| Compound | Space group | Method | Result |
|---|---|---|---|
| KH3TeO4 | P21 | r2SCAN+rVV10, an upper bound | depth of the polar well 18.3 meV per atom |
| MoO3·H2O | Cmc21 | r2SCAN+D4 | depth of the polar well 16.0 meV per atom; barrier to reversing the polarisation 16.0 meV per atom |